cubic Ir-Hg-Ga compound Ir$_2$HgGa (Fm-3m, No. 225) / r2SCAN meta-GGA / n(193 nm) 2.505 / extinction coefficient at 193 nm 2.498